Mg2Ni3O8 (space group C2/m) by r2SCAN+U -> ΔH_f -1.5 eV/atom